Computed values

compound & symmetry & system & method & result \\
\hline
ZrNi$_4$Si$_2$ & P4$_2$/mnm, #136 & - & r2SCAN meta-GGA & interband ε2 (3 eV) 10; interband ε2 (5 eV) 9.3 \\
Ti3TaW4 & Cmm2 & (100) surface, 4.7 Å film & optB88-vdW & work function 3.77 eV \\
DyMoO$_4$F & P2$_1$/c, #14 & at a temperature of 600 K & r2SCAN meta-GGA & frequency below which heat is carried in 100 nm grains (50%) 55 cm-1; frequency below which heat is carried in 100 nm grains (90%) 776 cm-1 \\
CaY$_2$Ag$_2$ & P4/mbm, #127 & - & r2SCAN meta-GGA & permittivity at 633 nm (ε1) -8.7; permittivity at 633 nm (ε2) 9.4 \\
Y$_6$ScZn$_2$ & C2/m, #12 & - & r2SCAN meta-GGA & formation energy -0.12 eV/atom \\
Sr$_2$MnHfO$_6$ & I4/m, #87 & at a temperature of 300 K & r2SCAN+U & frequency below which heat is carried (50%) 143 cm-1; frequency below which heat is carried (90%) 387 cm-1 \\
Sc4HfCu5 & P4/mmm & - & r2SCAN meta-GGA & interband ε2 (3 eV) 8.2; interband ε2 (5 eV) 7.4 \\
C$_9$H$_{11}$Cl$_2$NO$_2$ & C2/m, #12 & - & r2SCAN+rVV10 shifted to the HSE06 gap & onset of direct absorption at 1 per μm 6.27 eV; calculated onset above band gap 0.11 eV; onset of direct absorption at 10 per μm 6.90 eV; direct absorption at 589 nm 0.00 per μm; efficiency of an ideal solar cell 0.5 μm thick by direct absorption 0.0 % \\
InAl$_3$P$_4$ & P$\bar{4}$3m, #215 & P on the In site & HSE06 hybrid DFT & emission width at 300 K (hole capture at charge +1) 0.32 eV \\
RuPd$_3$ & Pm$\bar{3}$m, #221 & - & r2SCAN meta-GGA & density of states within about 0.2 eV of the Fermi level 1.470 states/eV per atom; shear modulus (Hill average) 92.04 GPa; Young's modulus (Hill average) 242.6 GPa; elastic constant C11 302.1 GPa; elastic constant C12 182.4 GPa; elastic constant C44 122.8 GPa \\
KTlSn$_2$O$_6$ & Fm$\bar{3}$m, #225 & - & r2SCAN+rVV10 & formation energy -1.41 eV/atom \\
ZnSc$_2$S$_4$ thiospinel & - & H interstitial, in the growth limit that most favours this defect & r2SCAN with HSE06 band edges & formation energy with Fermi level at valence band top (charge +1) 0.26 eV; formation energy with Fermi level at valence band top (charge 0) 1.81 eV; formation energy with Fermi level at valence band top (charge -1) 3.50 eV \\
AgPO3 & C2/m & - & DFT (PBEsol) & lowest optical phonon at the zone centre (negative if imaginary) 51.04 cm⁻¹ \\
Ta$_5$Sb$_4$ & I4/m, #87 & - & r2SCAN meta-GGA & states at Fermi level with spin-orbit coupling 0.38 per eV per atom \\
Ag₂MgSiTe₄ & I4̄2m & - & HSE06 hybrid DFT & calculated least direct gap 1.43 eV \\
pyrite-type ruthenium disulfide & Pa$\bar{3}$, #205 & under an applied pressure of 9 GPa & DFT (PBEsol) & shear modulus (Hill average) 142.9 GPa; Young's modulus (Hill average) 357.6 GPa; elastic constant C11 515.8 GPa; elastic constant C12 102.1 GPa; elastic constant C44 111.1 GPa \\